DFT results

[rigid-ion Morse (force field)] Gd2O3 in Ia-3: unit cell volume = 1261 Å³, number of atoms in the cell = 80, volume per atom = 15.77 Å³
[WC] Ni6 S2 Sb1 in I4mm: conventional cell volume (Z = 2) = 235.8 Å³, volume per atom = 13.10 Å³
[r²SCAN] CuGaGe2P4 in P-42c: conventional cell volume (Z = 2) = 309.6 Å³
[EAM (force field)] Ni1 Pt4 in C2/m: cell volume V = 141.8 Å³, number of formula units Z = 2
[GGA-PBEsol] O5 Sc2 Sr3 Te1 in P4/mmm: conventional cell volume = 186.1 Å³, number of atoms in the cell = 11
[r2SCAN+rVV10] Na4Sn3S8 in C2/c: cell volume V (Z = 4) = 1435 Å³
[HSE06] HfV2N3 in P21/m: volume of the conventional unit cell = 116.9 Å³, number of formula units Z = 2
[HSE06] C1 Zn2 in Fm-3m: unit cell volume = 139.1 Å³, number of atoms in the cell = 12
[PET-OMat-S (machine-learned potential)] Co3 Fe2 Mn1 in P4/mmm: cell volume = 65.85 Å³, number of atoms in the cell = 6
[r2SCAN+U] Rb2InCrCl6 in Fm-3m: volume of the unit cell = 1164 Å³, number of atoms in the cell = 40
[GGA-PBEsol] Al1 Ta5 in P2/m: unit cell volume = 103.9 Å³, number of atoms in the cell = 6
[PET-OMat-S (machine-learned potential)] ScHf4Ti in Amm2: unit-cell volume (12 atoms) = 260.7 Å³
[SevenNet-l3i5 (machine-learned potential)] HInO2 in Pnnm: unit cell volume (Z = 2) = 81.42 Å³
[PET-OMat-S (machine-learned potential)] Al1 Ga1 In1 N3 in P3m1: volume of the conventional unit cell (Z = 2) = 153.0 Å³, volume per atom = 12.75 Å³
[mBEEF] Br1 Li2 N3 in P4/mbm: unit-cell volume (Z = 2) = 178.0 Å³
[GGA-PBEsol] Ga6Al5InAs3Sb9 in Cm: cell volume (Z = 2) = 1328 Å³
[r²SCAN] Ba1 Se6 Sn1 Y2 in Pnnm: unit cell volume = 1160 Å³, number of atoms in the cell = 40
[HSE06] Bi8 In3 Ir1 O28 Sb1 Ta3 in P1: unit-cell volume (Z = 1) = 624.4 Å³, volume per atom = 14.19 Å³
[MS0] WTaMoRu in P4mm: conventional cell volume (Z = 1) = 62.20 Å³
[GGA-PBEsol] Hf1 O6 Pb2 Ti1 in P4/mmm: unit cell volume = 129.2 Å³, number of formula units Z = 1
[r²SCAN] Pb3 Se5 Sn2 in R-3m: unit cell volume (hexagonal axes, Z = 3) = 857.9 Å³
[GGA-PBEsol] Rh1 Ru3 Sc4 in Fmmm: volume of the unit cell = 508.3 Å³, number of formula units Z = 4
[PBE+D3(BJ)] In2SeS in R3m: unit-cell volume (hexagonal axes) = 664.7 Å³, number of formula units Z = 6, volume per atom = 27.70 Å³
[r²SCAN] hcp indium in P63/mmc: volume of the conventional unit cell = 53.07 Å³, number of atoms in the cell = 2
[r²SCAN] Au7 Hf1 Mg8 Na7 O28 Sb2 Sn3 in P1: unit-cell volume = 683.2 Å³, number of formula units Z = 1
[GGA-PBEsol] VNbN2 in Pmm2: unit cell volume = 38.20 Å³, number of formula units Z = 1, volume per atom = 9.549 Å³
[r2SCAN+rVV10] Cu (copper): cell volume (4 atoms) = 45.16 Å³
[LDA] Ga4P3As in Amm2: cell volume V = 329.7 Å³, number of formula units Z = 2
[PET-MAD (a learned potential that was trained on r2SCAN), at its own relaxed structure and not DFT's] cubic barium titanate: unit cell volume (Z = 1) = 63.70 Å³, volume per atom = 12.74 Å³
[PET-OMat-S (machine-learned potential)] Cd1 O4 Zn3 in P3m1: volume of the conventional unit cell = 107.7 Å³, number of formula units Z = 1
[EAM (force field)] Ag2 Al5 Cu1 in Cmmm: conventional cell volume = 258.7 Å³, number of formula units Z = 2
[r²SCAN] YMoN3 in C2/c: unit cell volume (Z = 8) = 595.2 Å³, volume per atom = 14.88 Å³